{"formula": "cubic perovskite BaMoO3", "xc": "WC", "unit cell volume (Z = 1) [Å³]": 65.23}
{"formula": "rhombohedral AgI6Na2Y", "sg": "R3, No. 146", "xc": "r²SCAN+rVV10", "unit cell volume (hexagonal axes) [Å³]": 1123, "number of formula units Z": 3}
{"formula": "cubic scandium oxide", "xc": "HSE06+D3", "unit cell volume [Å³]": 926.4, "number of atoms in the cell": 80, "volume per atom [Å³]": 11.58}
{"formula": "rhombohedral ClF6K", "sg": "R-3m, No. 166", "xc": "SevenNet-0 (machine-learned potential)", "unit cell volume (hexagonal axes) [Å³]": 402.4, "number of formula units Z": 3}